Calculated properties

| formula | space group | system | method | remark | result |
|---|---|---|---|---|---|
| NiSiTe | Pca2_1, no. 29 | free carriers (electrons) | r²SCAN + spin-orbit coupling | The undoped crystal's own electrons and holes change the coefficient by 10 μV/K or more up to 10²⁰ per cm³ at 300 K, up to 10²¹ at 600 K and up to 10²¹ at 900 K, and the second set's often at heavier doping and lower temperature too. Those values, of which some even have their sign reversed, hang on the overlap, and on giving electrons and holes the same relaxation time. r2SCAN can close a real gap. HSE06 gives these bands no gap | Seebeck coefficient at 600 K (doping 1e+18 per cm³) 65 μV/K; Seebeck coefficient at 600 K (doping 1e+19 per cm³) 64 μV/K; Seebeck coefficient at 600 K (doping 1e+20 per cm³) 58 μV/K; Seebeck coefficient at 600 K (doping 1e+21 per cm³) -39 μV/K |
| SrHfF6 | P21/c | holes | HSE06 + spin-orbit coupling | The holes are so heavy that they may hop rather than move in bands, which the calculation assumes | Seebeck coefficient at 600 K (doping 1e+18 per cm³) 884 μV/K; Seebeck coefficient at 600 K (doping 1e+19 per cm³) 686 μV/K; Seebeck coefficient at 600 K (doping 1e+20 per cm³) 488 μV/K; Seebeck coefficient at 600 K (doping 1e+21 per cm³) 290 μV/K |
| GaAl3N4 | Cm, no. 8 | hole-type charge carriers | HSE06 + spin-orbit coupling | - | Seebeck coefficient at 600 K (doping 1e+18 per cm³) 703 μV/K; Seebeck coefficient at 600 K (doping 1e+19 per cm³) 505 μV/K; Seebeck coefficient at 600 K (doping 1e+20 per cm³) 315 μV/K; Seebeck coefficient at 600 K (doping 1e+21 per cm³) 163 μV/K |
| ZrMo2O8 | C2/m, no. 12 | free carriers (electrons) | r²SCAN + spin-orbit coupling | - | Seebeck coefficient at 600 K (doping 1e+18 per cm³) -648 μV/K; Seebeck coefficient at 600 K (doping 1e+19 per cm³) -451 μV/K; Seebeck coefficient at 600 K (doping 1e+20 per cm³) -262 μV/K; Seebeck coefficient at 600 K (doping 1e+21 per cm³) -118 μV/K |
| SrBiO3 | R-3c, no. 167 | free carriers (electrons) | HSE06 + spin-orbit coupling | - | Seebeck coefficient at 600 K (doping 1e+18 per cm³) 7 μV/K; Seebeck coefficient at 600 K (doping 1e+19 per cm³) 7 μV/K; Seebeck coefficient at 600 K (doping 1e+20 per cm³) 7 μV/K; Seebeck coefficient at 600 K (doping 1e+21 per cm³) 3 μV/K |
| Mg2Pt3O8 | C2/m, no. 12 | free carriers (electrons) | HSE06 + spin-orbit coupling | - | Seebeck coefficient at 600 K (doping 1e+18 per cm³) -747 μV/K; Seebeck coefficient at 600 K (doping 1e+19 per cm³) -548 μV/K; Seebeck coefficient at 600 K (doping 1e+20 per cm³) -351 μV/K; Seebeck coefficient at 600 K (doping 1e+21 per cm³) -157 μV/K |
| Al2GeTe | I-42d | electrons | r²SCAN + spin-orbit coupling | - | Seebeck coefficient at 600 K (doping 1e+18 per cm³) -578 μV/K; Seebeck coefficient at 600 K (doping 1e+19 per cm³) -381 μV/K; Seebeck coefficient at 600 K (doping 1e+20 per cm³) -195 μV/K; Seebeck coefficient at 600 K (doping 1e+21 per cm³) -69 μV/K |
| CoInTeO6 | P312, no. 149 | free carriers (electrons) | HSE06 + spin-orbit coupling | - | Seebeck coefficient at 600 K (doping 1e+18 per cm³) -444 μV/K; Seebeck coefficient at 600 K (doping 1e+19 per cm³) -250 μV/K; Seebeck coefficient at 600 K (doping 1e+20 per cm³) -91 μV/K |
| HfSn2F8 | C2/m, no. 12 | hole-type charge carriers | HSE06 + spin-orbit coupling | - | Seebeck coefficient at 600 K (doping 1e+18 per cm³) 690 μV/K; Seebeck coefficient at 600 K (doping 1e+19 per cm³) 492 μV/K; Seebeck coefficient at 600 K (doping 1e+20 per cm³) 299 μV/K; Seebeck coefficient at 600 K (doping 1e+21 per cm³) 137 μV/K |
| Ba2MgAsP | Cmc2_1, no. 36 | free carriers (electrons) | HSE06 + spin-orbit coupling | - | Seebeck coefficient at 600 K (doping 1e+18 per cm³) -503 μV/K; Seebeck coefficient at 600 K (doping 1e+19 per cm³) -307 μV/K; Seebeck coefficient at 600 K (doping 1e+20 per cm³) -137 μV/K; Seebeck coefficient at 600 K (doping 1e+21 per cm³) -65 μV/K |
| Li3N | P6/mmm, no. 191 | free carriers (electrons) | r²SCAN + spin-orbit coupling | - | Seebeck coefficient at 600 K (doping 1e+18 per cm³) -552 μV/K; Seebeck coefficient at 600 K (doping 1e+19 per cm³) -360 μV/K; Seebeck coefficient at 600 K (doping 1e+20 per cm³) -193 μV/K; Seebeck coefficient at 600 K (doping 1e+21 per cm³) -66 μV/K |
| rock-salt TmP | - | free carriers (electrons) | HSE | - | Seebeck coefficient at 600 K (doping 1e+18 per cm³) -11 μV/K; Seebeck coefficient at 600 K (doping 1e+19 per cm³) -11 μV/K; Seebeck coefficient at 600 K (doping 1e+20 per cm³) -14 μV/K; Seebeck coefficient at 600 K (doping 1e+21 per cm³) -30 μV/K |
| La4Te3S4 | C2/m, no. 12 | free carriers (electrons) | r²SCAN + spin-orbit coupling | - | Seebeck coefficient at 600 K (doping 1e+18 per cm³) -697 μV/K; Seebeck coefficient at 600 K (doping 1e+19 per cm³) -499 μV/K; Seebeck coefficient at 600 K (doping 1e+20 per cm³) -300 μV/K; Seebeck coefficient at 600 K (doping 1e+21 per cm³) -94 μV/K |
| SrGa2Te4 | Cccm, no. 66 | hole-type charge carriers | r²SCAN + spin-orbit coupling | The undoped crystal's own electrons and holes change the coefficient by 10 μV/K or more up to 10¹⁸ per cm³ at 600 K and up to 10¹⁹ at 900 K, and the second set's often at heavier doping and lower temperature too. Those values, of which some even have their sign reversed, hang on the gap, and on giving electrons and holes the same relaxation time. r2SCAN usually makes a gap too narrow. HSE06 gives these bands a gap of 0.85 eV | Seebeck coefficient at 600 K (doping 1e+18 per cm³) 491 μV/K; Seebeck coefficient at 600 K (doping 1e+19 per cm³) 409 μV/K; Seebeck coefficient at 600 K (doping 1e+20 per cm³) 224 μV/K; Seebeck coefficient at 600 K (doping 1e+21 per cm³) 85 μV/K |
| glaserite-type K3Na(SeO4)2 | P-3m1 | electrons | r²SCAN + spin-orbit coupling | - | Seebeck coefficient at 600 K (doping 1e+18 per cm³) -510 μV/K; Seebeck coefficient at 600 K (doping 1e+19 per cm³) -314 μV/K; Seebeck coefficient at 600 K (doping 1e+20 per cm³) -137 μV/K |
| SnGeS3 | P2_1/c, no. 14 | hole-type charge carriers | r²SCAN + spin-orbit coupling | - | Seebeck coefficient at 600 K (doping 1e+18 per cm³) 566 μV/K; Seebeck coefficient at 600 K (doping 1e+19 per cm³) 369 μV/K; Seebeck coefficient at 600 K (doping 1e+20 per cm³) 185 μV/K; Seebeck coefficient at 600 K (doping 1e+21 per cm³) 75 μV/K |